Compound; Symmetry; Functional; Elastic constant (C46) [GPa]
monoclinic ordered CaAuIn₁.₅Al₀.₅; Cm, monoclinic; r2SCAN; -0.2